Simulation summary

K2HgGeBr6 [R3] was studied in r²SCAN+SOC, where its spin splitting of the valence band equals 0.00 meV and its conduction band spin-splitting energy equals 0.00 meV.

Within r²SCAN+SOC, Ca2SnSe4 [Pbam] is found to have a spin splitting of the valence band of 0.00 meV, a spin-splitting coefficient αVB of 0.00 eV Å, a conduction band spin-splitting energy of 0.00 meV and a k-linear conduction-band spin-splitting coefficient of 0.00 eV Å.

Within r²SCAN+SOC, C12H10Br2N2Zn [P-1] is found to have a spin splitting of the valence band of 0.00 meV, a spin-splitting coefficient αVB of 0.00 eV Å, a conduction band spin-splitting energy of 0.00 meV and a k-linear conduction-band spin-splitting coefficient of 0.00 eV Å.

Within r²SCAN+SOC, C8H14O2N2 [P-1] is found to have a spin splitting of the valence band of 0.00 meV, a spin-splitting coefficient αVB of 0.00 eV Å, a conduction band spin-splitting energy of 0.00 meV and a k-linear conduction-band spin-splitting coefficient of 0.00 eV Å.

Within r²SCAN+SOC, K3TlAc2O6 [C2/m] is found to have a spin splitting of the valence band of 0.00 meV, a spin-splitting coefficient αVB of 0.00 eV Å, a conduction band spin-splitting energy of 0.00 meV and a k-linear conduction-band spin-splitting coefficient of 0.00 eV Å.

C4H6HgN8 [I4_1/a] was studied in r²SCAN+SOC, where its spin splitting of the valence band equals 0.00 meV, its spin-splitting coefficient αVB equals 0.00 eV Å, its conduction band spin-splitting energy equals 0.00 meV and its k-linear conduction-band spin-splitting coefficient equals 0.00 eV Å.

RbBa4P3O [I4/mcm] was studied in r²SCAN+SOC, where its spin splitting of the valence band equals 0.00 meV, its spin-splitting coefficient αVB equals 0.00 eV Å, its conduction band spin-splitting energy equals 0.00 meV and its k-linear conduction-band spin-splitting coefficient equals 0.00 eV Å.

Within r²SCAN+SOC, Ac2GeCl2 [P-3m1] is found to have a spin splitting of the valence band of 0.00 meV, a spin-splitting coefficient αVB of 0.00 eV Å, a conduction band spin-splitting energy of 0.00 meV and a k-linear conduction-band spin-splitting coefficient of 0.00 eV Å.

Cs2MgPo2 [Ibam] was studied in r²SCAN+SOC, where its spin splitting of the valence band equals 0.00 meV, its spin-splitting coefficient αVB equals 0.00 eV Å, its conduction band spin-splitting energy equals 0.00 meV and its k-linear conduction-band spin-splitting coefficient equals 0.00 eV Å.

Ca4Sb6O19 [I23] was studied in r²SCAN+SOC, where its spin splitting of the valence band equals 0.00 meV and its conduction band spin-splitting energy equals 0.00 meV.

Within r²SCAN+SOC, C17H14N2O3 [P-1] is found to have a spin splitting of the valence band of 0.00 meV, a spin-splitting coefficient αVB of 0.00 eV Å, a conduction band spin-splitting energy of 0.00 meV and a k-linear conduction-band spin-splitting coefficient of 0.00 eV Å.

CsNbOCl4 [C2] was studied in r²SCAN+SOC, where its spin splitting of the valence band equals 4 meV and its conduction band spin-splitting energy equals 0.00 meV.

Within r²SCAN+SOC, ZrSnBr6 [C2/m] is found to have a spin splitting of the valence band of 0.00 meV, a spin-splitting coefficient αVB of 0.00 eV Å, a conduction band spin-splitting energy of 0.00 meV and a k-linear conduction-band spin-splitting coefficient of 0.00 eV Å.

Within r²SCAN+SOC, CdSe [P6_3mc] is found to have a spin splitting of the valence band of 0.00 meV and a conduction band spin-splitting energy of 0.00 meV.

Within r²SCAN+SOC, BiTi2TaO8 [C2/m] is found to have a spin splitting of the valence band of 0.00 meV, a spin-splitting coefficient αVB of 0.00 eV Å, a conduction band spin-splitting energy of 0.00 meV and a k-linear conduction-band spin-splitting coefficient of 0.00 eV Å.

Ca3HgCl8 [R-3m] was studied in r²SCAN+SOC, where its spin splitting of the valence band equals 0.00 meV, its spin-splitting coefficient αVB equals 0.00 eV Å, its conduction band spin-splitting energy equals 0.00 meV and its k-linear conduction-band spin-splitting coefficient equals 0.00 eV Å.